Simulation summary

r2SCAN predicts that Hf6CrOsRu4 (Immm) (remark: another spin order may be lower) has a total magnetization of 1.72 μB per formula unit. r2SCAN predicts that orthorhombic Sc2TeS2 (Fddd) has a total magnetization of 0.00 μB per formula unit. r2SCAN predicts that monoclinic NiLa2O5 (P21/c) has a total magnetization of 0.00 μB per formula unit. PBEsol+SOC gives L12 Fe3Pt (Pm-3m) a total magnetization of 8.47 μB per formula unit. r2SCAN+rVV10 predicts that B2 InTe has a total magnetization of 0.00 μB per formula unit. r2SCAN gives orthorhombic SnCdAsP (I212121) a total magnetization of 0.00 μB per formula unit. r2SCAN+U+rVV10 gives orthorhombic SnMn2SiO6 (I212121) a total magnetization of 0.00 μB per formula unit. HSE06 gives orthorhombic MnSeO3 (Pnma) (remark: not the ground state) a total magnetization of 5.0 μB per formula unit. r2SCAN predicts that tetragonal TaLi2NaSe4 (I-42m) has a total magnetization of 0.00 μB per formula unit. r2SCAN gives orthorhombic TiPt2O6 (Pnnm) a total magnetization of 0.00 μB per formula unit. r2SCAN predicts that K3Sc3PoSe5 (Cm) has a total magnetization of 0.00 μB per formula unit. r2SCAN predicts that monoclinic BiIn2Ca8 (C2/m) has a total magnetization of 1.27 μB per formula unit.